Calculated properties

According to r2SCAN+rVV10, Th4GeAsTe2 (P2/m) has a real relative permittivity (n² − k²) at 633 nm of 1.9 and an imaginary part of the dielectric function at 633 nm of 4.2.